First-principles data

formula & space group & case & measured & functional & remark & E_coh [eV atom⁻¹] \\
\hline
InPS4 & I-4 & - & - & r2SCAN+rVV10 & - & 3.58 \\
CsSnI3 & Pnma & - & - & r2SCAN & it relaxed far from the starting structure & 2.61 \\
ferruccite (NaBF4) & Cmcm & - & - & r2SCAN & - & 4.94 \\
CuSCN & Pbca & - & - & r2SCAN & - & 4.67 \\
scheelite SrWO4 & I41/a & on the r2SCAN structure & - & AFQMC & - & 6.41 \\
bcc vanadium & - & - & cohesive energy = 5.3 eV per atom & r2SCAN & - & 4.65 \\
Rb2TeI6 & Fm-3m & - & - & r2SCAN & - & 2.14 \\
cobalt chromite spinel & - & - & - & r2SCAN+rVV10 & - & 5.58 \\
D024 HfPd3 & P6_3/mmc & on the r2SCAN structure & - & RPA & - & 5.18 \\
orthorhombic La4310 & Cmce & - & - & r2SCAN & - & 6.11 \\